Computed values

Crystal, Symmetry, Functional, Electron mean free path at room temperature [nm]
DyGaZn, #187, "phonons alone in r2SCAN, at 300 K", 26.4